DFT results

tetragonal lead bismuth niobate by r2SCAN with the gap of HSE06, with independent particles → film's extinction coefficient k at 532 nm 0.00, film's refractive index n at 532 nm 2.55